compound & symmetry & functional & result \\
\hline
Pd6Pt2Zn3Cd & I4mm & r²SCAN+SOC & cell volume V 354.6 Å³; number of atoms in the cell 24; volume per atom 14.78 Å³ \\
ZrNi$_{3}$Ge$_{2}$ & C2/m & DFT-PBEsol & volume of the conventional unit cell (36 atoms) 491.4 Å³ \\
CsKGe$_{2}$H$_{6}$ & Pm & DFT (r2SCAN) & unit cell volume (10 atoms) 195.8 Å³ \\
copper(II) chromate (CuCrO$_{4}$) & P2$_{1}$/m & r²SCAN+U+rVV10 & volume of the unit cell (12 atoms) 140.6 Å³; volume per atom 11.72 Å³ \\
PdHg$_{2}$ & Cmmm & r²SCAN+rVV10 & volume of the unit cell 116.5 Å³; number of formula units Z 2 \\
Sc$_{3}$AlO & Pm$\bar{3}$m & r²SCAN-L & volume of the conventional unit cell 83.19 Å³; number of formula units Z 1; volume per atom 16.64 Å³ \\
FrCs$_{2}$I$_{3}$Cl$_{6}$ & C2/m & PET-MAD-S 1.6 (machine-learned potential) & unit-cell volume (24 atoms) 857.0 Å³ \\
stibnite antimony trisulfide & - & DFT (r2SCAN) & conventional cell volume (Z = 4) 519.8 Å³ \\
TiMoRu$_{3}$Ir$_{3}$ & P4mm & revTPSS & unit-cell volume (Z = 1) 112.4 Å³; volume per atom 14.05 Å³ \\
Zr$_{2}$CdZnAl$_{4}$ & P4/mmm & DFT (r2SCAN) & unit cell volume 140.3 Å³; number of atoms in the cell 8 \\
ZnMnF$_{4}$ & P4/mmm & CHGNet 0.3.0 (machine-learned potential) & conventional cell volume 69.20 Å³; number of formula units Z 1 \\
Nb$_{4}$W$_{3}$Mn & P4/mmm & DFT (r2SCAN) & unit cell volume (8 atoms) 131.9 Å³ \\
cadmium silicon phosphide (CdSiP$_{2}$) & I$\bar{4}$2d & hybrid DFT (HSE06) & cell volume V 339.9 Å³; number of atoms in the cell 16; volume per atom 21.24 Å³ \\
NbW3CN3 & Pmm2 & DFT-PBEsol & volume of the conventional unit cell 81.91 Å³; number of formula units Z 1 \\
Hf$_{2}$GeN & P6$_{3}$/mmc & DFT-PBEsol & unit cell volume 119.3 Å³; number of atoms in the cell 8; volume per atom 14.91 Å³ \\
diamond-cubic germanium & Fd$\bar{3}$m & DFT (r2SCAN) & volume of the conventional unit cell (8 atoms) 183.1 Å³; volume per atom 22.88 Å³ \\
MgCo$_{6}$Ga$_{6}$ & P6/mmm & DFT-PBEsol & unit cell volume 166.6 Å³; number of atoms in the cell 13; volume per atom 12.82 Å³ \\
Zr$_{3}$Si & P4$_{2}$/n & MACE-MPA-0 (machine-learned potential) & conventional cell volume 655.0 Å³; number of formula units Z 8 \\
S3O8 & P1 & r²SCAN+rVV10 & cell volume V 157.1 Å³; number of formula units Z 1 \\
CoRu$_{2}$Ag & P4/mmm & PET-OMat-S (machine-learned potential) & cell volume 55.93 Å³; number of atoms in the cell 4 \\
PbCdSe$_{2}$ & P4/nmm & GAM & unit cell volume (Z = 2) 236.2 Å³; volume per atom 29.52 Å³ \\
KLiNb$_{2}$O$_{6}$ & P$\bar{3}$ & r²SCAN+rVV10 & unit cell volume 147.3 Å³; number of formula units Z 1 \\
MoNi$_{3}$Si$_{5}$ & P3m1 & r²SCAN+rVV10 & unit cell volume (Z = 1) 119.8 Å³ \\
ScPt8 & I4/mmm & DFT (r2SCAN) & conventional cell volume (Z = 2) 278.7 Å³ \\
Tl$_{2}$PbTeBr$_{2}$ & P3m1 & DFT (r2SCAN) & volume of the conventional unit cell 219.9 Å³; number of atoms in the cell 6 \\
Ge$_{2}$Se$_{3}$ & P$\bar{3}$1m & optB86b-vdW & unit cell volume (Z = 2) 275.6 Å³ \\
Sc4CP2 & I4/mmm & HSEsol & volume of the conventional unit cell 241.6 Å³; number of atoms in the cell 14 \\
La$_{3}$Te$_{4}$Br & Pnma & r²SCAN+rVV10 & volume of the unit cell (Z = 4) 1035 Å³; volume per atom 32.34 Å³ \\
Tl$_{2}$AgScCl$_{6}$ & R$\bar{3}$ & r²SCAN+rVV10 & unit cell volume (hexagonal axes, Z = 3) 784.5 Å³; volume per atom 26.15 Å³ \\
Cd$_{2}$AgZn & P4mm & r²SCAN+SOC & unit-cell volume 73.01 Å³; number of atoms in the cell 4; volume per atom 18.25 Å³ \\
skutterudite CeOs$_{4}$P$_{12}$ & - & DFT-PBEsol & unit cell volume 520.9 Å³; number of atoms in the cell 34; volume per atom 15.32 Å³ \\
InGaSbAs & Pmm2 & DFT (r2SCAN) & unit-cell volume 344.2 Å³; number of atoms in the cell 12 \\